Calculated properties

Q: What does HSE06 hybrid DFT give for RbBaMnO4 in Pnma, orthorhombic?
A: The calculated minimum direct energy gap is 3.56 eV.

Q: What does HSE06 hybrid DFT give for LiCuMgS2 in Pccm, orthorhombic?
A: The calculated minimum direct energy gap is 3.44 eV and the calculated band gap including spin-orbit coupling is 3.18 eV.

Task: estimate the HSE06 hybrid DFT result for RbCoF3 in Pm-3m.
Answer: calculated minimum direct energy gap 5.13 eV

Q: What does HSE06+D3 give for Cu2GeTeSe2 in Cmc2_1, orthorhombic?
A: The calculated minimum direct energy gap is 1.14 eV, the density is 6.01 g/cc and the decomposition energy (negative if stable) is 9 meV per atom.

Q: What does HSE06 hybrid DFT give for ordered CdTe0.75Se0.25 in R3m, rhombohedral?
A: The calculated minimum direct energy gap is 1.19 eV, the calculated band gap including spin-orbit coupling is 0.90 eV and the calculated direct gap E_g,dir with spin-orbit coupling included is 0.90 eV.

Q: What does HSE06 hybrid DFT give for La3BiO6 in R-3, rhombohedral?
A: The calculated minimum direct energy gap is 3.97 eV, the calculated band gap including spin-orbit coupling is 3.49 eV and the calculated direct gap E_g,dir with spin-orbit coupling included is 3.55 eV.

Q: What does HSE06 hybrid DFT give for Rb3Ce3CdS8 in R-3m, rhombohedral?
A: The calculated minimum direct energy gap is 1.09 eV.

Q: What does HSE06 hybrid DFT give for C12H14CuN4O4 in P2_1, monoclinic?
A: The calculated minimum direct energy gap is 4.00 eV.